Within PBEsol+DMFT, hexagonal Cr3 N5 W2 (P-6m2) is found to have a Sommerfeld constant of 38.43 mJ/(mol K²).
Within DFT-r2SCAN, hexagonal B6 Hf1 Zr2 (P6/mmm) is found to have a hull distance of 1 meV per atom, a cohesion energy of 7.16 eV/atom, a N(EF) of 0.08 per eV per atom, a bare Sommerfeld coefficient of 1.80 mJ/(mol K²), a density ρ of 7.74 g/cm3 and a ΔHf (incl. SOC) of -1.064 eV/atom.
Within PBEsol+DMFT, IrPt5Ni3 (P31m) is found to have a Sommerfeld constant of 50.058 mJ/(mol K²).
LaLuCu2O6 (R32) was studied in PBEsol+DMFT, where its Sommerfeld constant equals 5.72 mJ/(mol K²).
Within DFT-r2SCAN, K2H7P3O9 (P-1) is found to have a S_vib at 50 K of 46 J/(mol K), a S_vib at 100 K of 130 J/(mol K), a S_vib at 200 K of 260 J/(mol K), a S_vib at 298 K of 359 J/(mol K), a S_vib at 600 K of 588 J/(mol K) and a S_vib at 1000 K of 802 J/(mol K).
Within PBEsol+DMFT, a (100)-oriented orthorhombic Ge1 Nb1 Ni1 surface (Pnma) (9.4 Å thick film) is found to have a Sommerfeld constant of 9.918 mJ/(mol K²).
Within hybrid HSE06, quasi-harmonic to first order, at constant pressure, with the electrons' part, if any, rhombohedral Cr1 O6 V2 Zr1 (R3) is found to have a HSE06 isobaric heat capacity at room temperature of 189 J/(mol K).
Within DFT-r2SCAN, orthorhombic Ag1 F3 K1 (Pnma) is found to have a CV at 50 K of 37.5 J/(mol K), a CV at 100 K of 75.5 J/(mol K), a CV at 200 K of 105.0 J/(mol K), a CV at 298 K of 114.5 J/(mol K), a CV at 600 K of 122.0 J/(mol K) and a CV at 1000 K of 123.5 J/(mol K).
tetragonal Au2 Hf1 Zn1 (P4/mmm) was studied in DFT-r2SCAN, where its hull distance equals 70 meV per atom, its cohesion energy equals 4.07 eV/atom, its N(EF) equals 0.43 per eV per atom, its bare Sommerfeld coefficient equals 4.04 mJ/(mol K²), its density ρ equals 15.22 g/cm3 and its ΔHf (incl. SOC) equals -0.419 eV/atom.
CuAuGa4 (P4/mmm) was studied in DFT-r2SCAN, where its CV at 50 K equals 57.0 J/(mol K), its CV at 100 K equals 109.2 J/(mol K), its CV at 200 K equals 137.4 J/(mol K), its CV at 298 K equals 144.0 J/(mol K), its CV at 600 K equals 148.2 J/(mol K) and its CV at 1000 K equals 149.4 J/(mol K).
tetragonal C1 Si9 (I-4) was studied in PET-OMAD-S (machine-learned potential), where its lowest zone-center optical phonon frequency (negative if imaginary) equals 171.7 cm^-1, its mean linear expansion coefficient α at room temperature equals 2.980 ppm/K, its Gruneisen gamma at room temperature equals 0.517, its CP(T = 300 K) equals 190.9 J/(mol K) and its entropy at 298.15 K equals 176.9 J/(mol K).
NbVTe4 (P2/m) was studied in r2SCAN+rVV10, where its hull distance equals 62 meV per atom, its cohesion energy equals 4.11 eV/atom, its N(EF) equals 0.29 per eV per atom, its bare Sommerfeld coefficient equals 4.14 mJ/(mol K²), its density ρ equals 6.62 g/cm3 and its ΔHf (incl. SOC) equals -0.482 eV/atom.
monoclinic Al4 Au1 Pt2 (C2/m) was studied in DFT-r2SCAN, where its hull distance equals 115 meV per atom, its cohesion energy equals 4.94 eV/atom, its N(EF) equals 0.30 per eV per atom, its bare Sommerfeld coefficient equals 5.04 mJ/(mol K²), its density ρ equals 9.59 g/cm3 and its ΔHf (incl. SOC) equals -0.773 eV/atom.
Within r2SCAN+rVV10, hexagonal Ni2 Sb1 Te2 (P63/mmc) is found to have a CV at 50 K of 43.0 J/(mol K), a CV at 100 K of 86.5 J/(mol K), a CV at 200 K of 112.5 J/(mol K), a CV at 298 K of 119.0 J/(mol K), a CV at 600 K of 123.5 J/(mol K) and a CV at 1000 K of 124.0 J/(mol K).
Y6GaS4 (Cmcm) was studied in DFT-r2SCAN, where its hull distance equals 0.0 meV per atom, its cohesion energy equals 5.40 eV/atom, its N(EF) equals 0.49 per eV per atom, its bare Sommerfeld coefficient equals 12.6 mJ/(mol K²) and its density ρ equals 4.81 g/cm3.
Within DFT-r2SCAN, tetragonal Al6 Ca1 Cu1 (P4/mmm) is found to have a hull distance of 14 meV per atom, a cohesion energy of 3.66 eV/atom, a N(EF) of 0.18 per eV per atom, a bare Sommerfeld coefficient of 3.44 mJ/(mol K²) and a density ρ of 2.95 g/cm3.
tetragonal Ga1 Th1 Zn3 (I4mm) was studied in DFT-r2SCAN, where its hull distance equals 0.0 meV per atom, its cohesion energy equals 3.08 eV/atom, its N(EF) equals 0.30 per eV per atom, its bare Sommerfeld coefficient equals 3.60 mJ/(mol K²), its density ρ equals 8.91 g/cm3 and its ΔHf (incl. SOC) equals -0.447 eV/atom.
Within DFT-r2SCAN, TiCoNiCu (F-43m) is found to have a hull distance of 83 meV per atom, a cohesion energy of 4.70 eV/atom, a N(EF) of 0.34 per eV per atom, a bare Sommerfeld coefficient of 3.24 mJ/(mol K²) and a density ρ of 7.97 g/cm3.
Within DFT-r2SCAN, orthorhombic Pd3 Pt4 Sn1 (Pmma) is found to have a hull distance of 41 meV per atom, a cohesion energy of 5.00 eV/atom, a N(EF) of 0.89 per eV per atom, a bare Sommerfeld coefficient of 16.80 mJ/(mol K²), a density ρ of 16.17 g/cm3 and a ΔHf (incl. SOC) of -0.202 eV/atom.
tetragonal Pt1 Rh9 Ru2 (P4/mmm) was studied in DFT-r2SCAN, where its hull distance equals 14 meV per atom, its cohesion energy equals 5.60 eV/atom, its N(EF) equals 1.11 per eV per atom, its bare Sommerfeld coefficient equals 31.6 mJ/(mol K²), its density ρ equals 13.26 g/cm3 and its ΔHf (incl. SOC) equals -0.002 eV/atom.
Au2InTe4 (I41/amd) was studied in r2SCAN+rVV10, where its hull distance equals 99 meV per atom, its cohesion energy equals 3.00 eV/atom, its N(EF) equals 0.34 per eV per atom, its bare Sommerfeld coefficient equals 5.60 mJ/(mol K²), its density ρ equals 7.80 g/cm3 and its ΔHf (incl. SOC) equals -0.094 eV/atom.
Within r2SCAN+rVV10, monoclinic Bi2 In4 S9 (P21/m) is found to have a CV at 50 K of 116 J/(mol K), a CV at 100 K of 222 J/(mol K), a CV at 200 K of 316 J/(mol K), a CV at 298 K of 346 J/(mol K), a CV at 600 K of 368 J/(mol K) and a CV at 1000 K of 372 J/(mol K).
Within DFT-r2SCAN, tetragonal Au4 Ca3 Sr1 (P4/mmm) is found to have a hull distance of 54 meV per atom, a cohesion energy of 3.51 eV/atom, a N(EF) of 0.67 per eV per atom, a bare Sommerfeld coefficient of 12.72 mJ/(mol K²), a density ρ of 8.43 g/cm3 and a ΔHf (incl. SOC) of -0.792 eV/atom.
orthorhombic Sn1 Ti2 Zn5 (Pbam) was studied in DFT-r2SCAN, where its hull distance equals 0.0 meV per atom, its cohesion energy equals 2.75 eV/atom, its N(EF) equals 0.41 per eV per atom, its bare Sommerfeld coefficient equals 7.68 mJ/(mol K²), its density ρ equals 7.22 g/cm3 and its ΔHf (incl. SOC) equals -0.253 eV/atom.
Within DFT-r2SCAN, Zr2NbGe2 (P4/mbm) is found to have a hull distance of 17 meV per atom, a cohesion energy of 5.95 eV/atom, a N(EF) of 0.38 per eV per atom, a bare Sommerfeld coefficient of 4.50 mJ/(mol K²) and a density ρ of 7.55 g/cm3.
Within DFT-r2SCAN, cubic B12 H12 K2 (Fm-3) is found to have a S_vib at 50 K of 34 J/(mol K), a S_vib at 100 K of 86 J/(mol K), a S_vib at 200 K of 161 J/(mol K), a S_vib at 298 K of 239 J/(mol K), a S_vib at 600 K of 478 J/(mol K) and a S_vib at 1000 K of 728 J/(mol K).
a (0001)-oriented rhombohedral Mo2 Ti2 V1 surface (R-3m) (4.5 Å thick film) was studied in PBEsol+DMFT, where its Sommerfeld constant equals 14.105 mJ/(mol K²).
cubic Ag1 Au1 In1 Y1 (F-43m) was studied in DFT-r2SCAN, where its lowest zone-center optical phonon frequency (negative if imaginary) equals 76.74 cm^-1, its mean linear expansion coefficient α at room temperature equals 16.98 ppm/K, its Gruneisen gamma at room temperature equals 2.454, its CP(T = 300 K) equals 102.32 J/(mol K) and its entropy at 298.15 K equals 191.52 J/(mol K).
monoclinic Ca2 Ge1 Pt6 (C2/m) was studied in DFT-r2SCAN, where its hull distance equals 19 meV per atom, its cohesion energy equals 5.49 eV/atom, its N(EF) equals 0.33 per eV per atom, its bare Sommerfeld coefficient equals 7.02 mJ/(mol K²), its density ρ equals 13.55 g/cm3 and its ΔHf (incl. SOC) equals -0.771 eV/atom.
orthorhombic Au3 La2 Sr1 (Cmmm) was studied in DFT-r2SCAN, where its hull distance equals 48 meV per atom, its cohesion energy equals 4.15 eV/atom, its N(EF) equals 0.77 per eV per atom, its bare Sommerfeld coefficient equals 10.80 mJ/(mol K²), its density ρ equals 9.78 g/cm3 and its ΔHf (incl. SOC) equals -0.839 eV/atom.
Within first-order quasi-harmonic phonons in HSE06 (with r2SCAN's k-mesh correction), trigonal In2 O6 Te1 (P321) is found to have a HSE06 bulk modulus (Reuss average) at room temperature of 160.1 GPa, an average linear CTE (300–1000 K, HSE06) of 6.2 ppm/K, an αL (directional avg., 300 K, HSE06) of 4.9 ppm/K, a mode-averaged Gruneisen parameter ⟨γ⟩ from HSE06 at room temperature of 0.97, a HSE06 isobaric heat capacity at room temperature of 167.4 J/(mol K) and a thermal pressure coefficient γV at room temperature calculated with HSE06 of 2.40 MPa/K.
Within PBEsol+DMFT, RuGa2 (P4/mmm) is found to have a Sommerfeld constant of 2.721 mJ/(mol K²).